| Formula | Space group | System | Theory | Remark | Result |
|---|---|---|---|---|---|
| In1 Mg1 S4 V1 | Imma, no. 74 | - | DFT (r2SCAN) | - | electron mass (along a) 1.2 m_e; electron mass (along c) 1.9 m_e; electron mass (along b) 3.6 m_e |
| O8 Po1 W2 | Fd-3m, no. 227 | - | DFT (r2SCAN) | - | magnetic moment 0.00 μB/atom |
| Ag1 Ge4 La2 Pt3 | P-4m2, no. 115 | - | DFT (r2SCAN) | - | reflectance (450 nm) 44 %; reflectance (550 nm) 43 %; reflectance (633 nm) 48 %; reflectance (650 nm) 49 % |
| P1 Ru5 Ta2 | Pbam, no. 55 | - | DFT (r2SCAN) | - | states at Fermi level with spin-orbit coupling 0.33 per eV per atom; cohesive energy with spin-orbit coupling 6.60 eV/atom |
| Ga4 In12 Ir2 O15 | Pnn2, no. 34 | gallium monovacancy, site 4c at 0.22 0.75 0.49 | hybrid DFT (HSE06) | further charges may be stable; By its imaginary polar vibration the perfect crystal would distort at 0 K, and these numbers are for the undistorted form | transition level above valence band (-1/-3) 0.50 eV; transition level below conduction band (-1/-3) 1.89 eV |
| Al3 B1 C3 | P6$_{3}$cm, no. 185 | interstitial carbon | r2SCAN with HSE06 band edges | - | unpaired electrons (charge +2) 0.00; unpaired electrons (charge +1) 1; unpaired electrons (charge -2) 0.00 |
| Pb13 Rh4 Sr3 | Pm-3n, no. 223 | - | DFT (r2SCAN) | - | field gradient Vzz (Sr) 3.63 ×10²¹ V/m²; field gradient's asymmetry (Sr) 0.00; quadrupole coupling size (Sr) 26.7 MHz; highest NQR line (Sr) 4.46 MHz; field gradient Vzz (Rh) 2.65 ×10²¹ V/m²; field gradient's asymmetry (Rh) 0.00 |
| Mn2FeGeN | P4/mmm | - | DFT (r2SCAN) | - | log moment slope with log volume 0.89; hydrostatic bulk modulus 114 GPa |
| C1 Mg1 N2 | R-3m, no. 166 | -0.5% biaxial strain in the (11-20) plane | hybrid DFT (HSE06) | - | calculated band gap 5.15 eV |
| SrCN$_{2}$(01-12)/Sr$_{2}$Sn(100) heterojunction | - | - | r2SCAN+rVV10 with HSE06 band edges | - | valence offset (film less substrate) -3.42 eV; conduction offset (film less substrate) 0.456 eV |
| Ga3 S2 Se1 | Cm, no. 8 | 2D slab, 2 layers | PET-OMAD-S+D3(BJ) (machine-learned potential) | - | cleavage energy 0.48 J/m2 |
| KCuSbBr6 | C2 | - | r2SCAN+rVV10 | - | electron mass (at 19° from [101]) 6.3 m_e; electron mass (along b) 6.8 m_e; electron mass (at 21° from c) 12 m_e |
| Pd5 Pt1 Y4 | C2/m, no. 12 | - | DFT (r2SCAN) | - | colour CIELAB (L*) 74; colour CIELAB (a*) 3; colour CIELAB (b*) 1; colour CIELAB (C*) 4 |
| Ge1 Si15 | P1, no. 1 | - | DFT (r2SCAN) | - | electrons per atom (filled shells, Ge 4s) 1.3; band centre from the valence band top (filled shells, Ge 4s) -9.29 eV; electrons per atom (filled shells, Ge 4p) 2.8; band centre from the valence band top (filled shells, Ge 4p) -3.52 eV; electrons per atom (filled shells, Si 3p) 2.8; band centre from the valence band top (filled shells, Si 3p) -3.68 eV |
| Ni2 Si2 Zr1 | I4/mmm, no. 139 | - | DFT (r2SCAN) | - | plasma energy 5.4 eV; root mean square Fermi speed 0.54 ×10⁶ m/s; coupling weighted logarithmic mean phonon energy 22 meV; coupling weighted root mean square phonon energy 26 meV; lambda times mean square phonon energy 210 meV²; phonon energy below which half of lambda lies 19 meV |
| R-3m Pt2Te3(0001) on Fm-3m Cu(110), fit 2 | - | - | r2SCAN+rVV10 | - | work of separation 1.44 J/m²; shortest distance across 2.58 Å; contact potential 0.176 eV |